Simulation summary

Within r²SCAN, BaFeCoAs₂ in I4̄m2, no. 119 is found to have a ⟨μ_spin(Fe)⟩ including induced moments of 2.95 Bohr magnetons and a ⟨μ_spin(Co)⟩ including induced moments of 1.67 Bohr magnetons.